Calculated properties

Calculations on amorphous ZnO-Ga2O3-SnO2 (molar ratio 55.8:21.2:23) with r2SCAN+rVV10 (remark: a learned potential made the glass) yield a ρ of 5.72 g cm⁻³.